Computed values

tetragonal Rb₂SeI₄ in I4/mmm; r2SCAN+rVV10; energy above hull 44 meV/atom; cohesive energy 2.42 eV/atom; density 4.01 g/cm³; formation energy with spin-orbit coupling -0.953 eV/atom
Tl3In3SnI8 in R-3m; r2SCAN+rVV10; calculated band gap 1.75 eV
rhombohedral FrPtF₆ in R3̄m, under biaxial strain of -1% in the (0001) plane; PET-MAD-S 1.6 (machine-learned potential) (remark: doubtful: it relaxed to a cell whose proportions differ from the given one's by over 8%); lowest optical phonon at the zone centre (negative if imaginary) 64.59 cm⁻¹
LuWO4Cl in P-1; r2SCAN meta-GGA; electrons per atom (filled shells, O 2p) 4.8; band centre from the valence band top (filled shells, O 2p) -2.94 eV; electrons per atom (filled shells, Cl 3p) 5.5; band centre from the valence band top (filled shells, Cl 3p) -1.08 eV
rhombohedral Na₂Mg₃Pb₂ in R3̄m; G0W0 from HSE06 with spin-orbit coupling; inversion energy by G0W0 (negative if inverted) -0.48 eV; margin of the class by G0W0 0.23 eV; lasting inversion energy by G0W0 0.00 eV
MgIrPdIn in F-43m; r2SCAN meta-GGA (remark: elastically unstable); density 11.3 g/cm³
rhombohedral copper(I) sulfide in R3̄m; HSE06 hybrid DFT; calculated least direct gap 2.02 eV; calculated band gap with spin-orbit coupling 1.92 eV; vs observed: Cu2S (P21/c): band gap 1.2 eV (indirect); Cu2S (γ (chalcocite), P21/c): smallest direct gap 1.7 eV (film, 300 K, transmission and reflection)
trigonal CaZn₇O₈ in P3m1; HSE06 hybrid DFT; calculated band gap with spin-orbit coupling 2.80 eV
Sr2NiCuSb2 in P-6m2, -2.4% biaxial strain in the (0001) plane; r2SCAN meta-GGA; calculated band gap 0.00 eV
a-Si₂₉.₅Mg₃.₁Al₂.₁O₆₅.₃; r2SCAN meta-GGA (remark: a learned potential made the glass); static dielectric constant 4.336
Eu5Re2O12 in C2/m; r2SCAN meta-GGA; states at the Fermi level 0.70 per eV per atom
monoclinic TiSn₃Te₈ in P2/m; rVV10; bulk modulus 37 GPa
ZnC4N2S4O8F12 in P21/c, (100) surface, ending in F over F, from the bulk band edges; HSE06 hybrid DFT; surface electron affinity 1.69 eV
C10H18CaCl2F2N2O4 in P21; r2SCAN+rVV10 shifted to the HSE06 gap; onset of direct absorption at 1 per μm 6.25 eV; calculated onset above band gap 0.00 eV; onset of direct absorption at 10 per μm 6.29 eV; direct absorption at 589 nm 0.00 per μm; efficiency of an ideal solar cell 0.5 μm thick by direct absorption 0.0 %
D03 Fe3Co in Fm-3m, dilute Cu solute; r2SCAN meta-GGA (remark: it replaces Fe; with a chemical potential of -0.02 eV for the replaced atom); heat of solution from its element 0.50 eV
ScIr4B in P6/mmm; r2SCAN meta-GGA; colour CIELAB (L*) 83; colour CIELAB (a*) 0.00; colour CIELAB (b*) 6; colour CIELAB (C*) 6
trigonal MgGeTeO₆ in P3̄1c, v_O; r2SCAN with HSE06 band edges (remark: further charges may be stable); emission width at 300 K (electron capture at charge +1) 0.72 eV
monoclinic NiFeCl₆ in C2/m; r2SCAN+U+rVV10; hole mass within layers 1.2 m_e; hole density of states mass 1.4 m_e; effective density of valence states at 300 K 4.4e+19 per cm³; distance to the next valence band of its spin 0.66 eV; distance to the valence top of the other spin 0.37 eV
Pd3In in Pm-3m, +2% uniaxial strain along [001], other dimensions held; r2SCAN meta-GGA (remark: without LO-TO splitting); top optical phonon 187 cm-1
orthorhombic LuNi in Pnma, elements: metals; r2SCAN meta-GGA (remark: another defect is cheaper); energy of the cheapest swap of two unlike atoms 4.23 eV
SrCa5Se6 in C2/m, at 300 K; r2SCAN+rVV10; frequency below which heat is carried in 100 nm grains (50%) 85 cm-1; frequency below which heat is carried in 100 nm grains (90%) 137 cm-1
tetragonal Ca₄AsS₂Cl in I4/mmm; r2SCAN meta-GGA; mean electron mass 0.43 m_e
cubic ZrCu₄Al in F4̄3m; MS-B86bl; volume 13.8 Å³/atom
tetragonal CaSiP₂(001) slab in P4₁2₁2, outermost layer 2 P, subsurface Ca, from the bulk band edges; r2SCAN meta-GGA; surface ionization energy 5.31 eV